DFT results

r2SCAN predicts that Al6FeCrZrHf3 [R3m, no. 160] has a density of 7.34 g/cm³, an energy above competing phases of 7 meV/atom, a cohesive energy of 5.00 eV/atom and a states at Fermi level of 0.55 per eV per atom.

r2SCAN gives GaIrRh2Mn4 [I-4m2, no. 119] a density of 10.25 g/cm³, an energy above competing phases of 138 meV/atom, a cohesive energy of 4.60 eV/atom and a states at Fermi level of 0.44 per eV per atom.

Experimentally, Rh2O3 (hexagonal, R-3c) has a density of 8.2 g/cm³ (298 K). r2SCAN predicts that corundum-type rhodium(III) oxide (no spin) has a density of 7.97 g/cm³ and a cohesive energy of 4.77 eV/atom.

r2SCAN+U predicts that MoNiO3 [R3c, no. 161] has a density of 6.26 g/cm³ and an energy above competing phases of 83 meV/atom.

r2SCAN predicts that ZnSc4S2 [I4/mmm, no. 139] has a density of 3.75 g/cm³, an energy above competing phases of 56 meV/atom, a cohesive energy of 4.65 eV/atom and a states at Fermi level of 0.47 per eV per atom.

In experiments on ZnBaSb2 (SrZnBi2 type, I4/mmm), the density is 6.12 g/cm³ (single crystal, X-ray density, X-ray diffraction). r2SCAN+rVV10 gives ZnBaSb2 [P4/nmm, no. 129] a density of 6.23 g/cm³.

r2SCAN+rVV10 predicts that amorphous Si21S58Se21 (remark: a learned potential made the glass) has a density of 2.38 g/cm³.

r2SCAN predicts that Ba4ZnIr3O12 [R-3m] has a density of 8.26 g/cm³.